DFT results

formula, space group, functional, result
Be4CdTe5, I-4m2, r²SCAN+rVV10, conventional cell volume (20 atoms) 494.6 Å³
RuPtAgAl, F-43m, MACE-MPA-0 (machine-learned potential), conventional cell volume 244.1 Å³; number of atoms in the cell 16; volume per atom 15.25 Å³
Co2Ni, P4/nmm, MACE-MPA-0 (machine-learned potential), conventional cell volume (Z = 2) 65.52 Å³
Al2TeSe4, I4/m, r2SCAN meta-GGA, conventional cell volume 376.9 Å³; number of formula units Z 2; volume per atom 26.92 Å³
elemental silicon, -, LAK, conventional cell volume (8 atoms) 162.9 Å³; volume per atom 20.37 Å³
AlScYN3, I4mm, revPBE, conventional cell volume (12 atoms) 146.4 Å³
SnGe, I-4m2, PET-OMAD-S (machine-learned potential), conventional cell volume 90.13 Å³; number of formula units Z 2
CoNiO2, R-3m, HSE06 hybrid DFT, "conventional cell volume (hexagonal axes, Z = 3) 113.2 Å³; volume per atom 9.433 Å³"